Calculated properties

1. MgLaPtAu [R3m, no. 160]: r2SCAN density of states within about 0.2 eV of the Fermi level 0.451 states/eV per atom, mean Fermi velocity 5.853 10⁵ m/s, Drude plasma energy (mean over directions) 4.489 eV, Drude plasma energy (in the basal plane) 4.950 eV, Drude plasma energy (along c) 3.382 eV, resistivity times mean free path, ρλ (mean over directions) 17.41 10⁻¹⁶ Ω m²
2. ScHfAu [P4mm]: r2SCAN states at Fermi level with spin-orbit coupling 0.74 per eV per atom
3. Ba2CmIrO6 [Fm-3m, no. 225]: r2SCAN formation energy -2.53 eV/atom
4. B-type yttrium sesquioxide, under uniaxial strain of +1.5% in the [100] direction: r2SCAN lowest optical phonon at the zone centre (negative if imaginary) 92.84 cm⁻¹
5. TiFe2Sn [Fm-3m, no. 225], cell parameters taken from TiRu2Sn: LDA calculated band gap 0.00 eV
6. 42.7La2O3-16.2Ta2O5-29.1HfO2-12Bi2O3 glass (mol%): r²SCAN+rVV10 (remark: a learned potential made the glass) Cahill-Pohl minimum thermal conductivity at 300 K 0.69 W/(m K), Cahill-Pohl minimum thermal conductivity at high temperature 0.73 W/(m K), longitudinal speed of sound 4.05 km/s, transverse speed of sound 2.03 km/s
7. RbK2ScCl6 [R-3, no. 148]: HSE06 calculated band gap 5.86 eV
8. RhRuNbO6 [P-31c, no. 163]: r2SCAN net magnetic moment 0.22 μB/atom